DFT results

According to PBEsol+DMFT, MoSi8TaW2 [#65] (remark: doubtful: differences from other cells or methods may come from unequal k-meshes, smearings or other settings) has a coefficient of the T-linear term in the electronic heat capacity of 6.79 mJ/(mol K²). At the DFT (r2SCAN) level, CoIn3Sc3Sn2 [#189] shows a convex hull distance ΔE_hull of 55 meV atom⁻¹, a cohesive energy per atom of 3.83 eV per atom, a density of states at the Fermi level of 0.34 per eV per atom, an unrenormalised electronic heat capacity coefficient of 7.20 mJ/(mol K²), a theoretical density of 6.66 g/cm³ and a formation energy per atom including spin-orbit coupling of -0.438 eV per atom. At the DFT (r2SCAN) level, CoCrHf [#38] shows a convex hull distance ΔE_hull of 197 meV atom⁻¹, a cohesive energy per atom of 4.94 eV per atom, a density of states at the Fermi level of 0.88 per eV per atom, an unrenormalised electronic heat capacity coefficient of 6.24 mJ/(mol K²), a theoretical density of 10.99 g/cm³ and a formation energy per atom including spin-orbit coupling of -0.083 eV per atom. According to DFT (r2SCAN), Zr5Fe3 [P4/mmm] has a convex hull distance ΔE_hull of 115 meV atom⁻¹, a cohesive energy per atom of 5.30 eV per atom, a density of states at the Fermi level of 1.00 per eV per atom, an unrenormalised electronic heat capacity coefficient of 18.80 mJ/(mol K²) and a theoretical density of 7.08 g/cm³. At the DFT (r2SCAN) level, Ca3P4 [#43] shows a vibrational entropy at 50 K of 11.2 J/(mol K), a vibrational entropy at 100 K of 51.8 J/(mol K), a vibrational entropy at 200 K of 133.7 J/(mol K), a vibrational entropy at 298 K of 193.9 J/(mol K), a vibrational entropy at 600 K of 309.4 J/(mol K) and a vibrational entropy at 1000 K of 397.6 J/(mol K). According to PBEsol+DMFT, AsCa2Rh3 [#166] has a coefficient of the T-linear term in the electronic heat capacity of 8.166 mJ/(mol K²). At the DFT (r2SCAN) level, La2Pd4Ga3 [Cmce] shows a convex hull distance ΔE_hull of 38 meV atom⁻¹, a cohesive energy per atom of 4.49 eV per atom, a density of states at the Fermi level of 0.64 per eV per atom, an unrenormalised electronic heat capacity coefficient of 13.59 mJ/(mol K²) and a theoretical density of 8.78 g/cm³. At the DFT (r2SCAN) level, IrMoNiV [#47] shows a convex hull distance ΔE_hull of 40 meV atom⁻¹, a cohesive energy per atom of 5.81 eV per atom, a density of states at the Fermi level of 0.59 per eV per atom, an unrenormalised electronic heat capacity coefficient of 5.52 mJ/(mol K²), a theoretical density of 12.49 g/cm³ and a formation energy per atom including spin-orbit coupling of -0.297 eV per atom.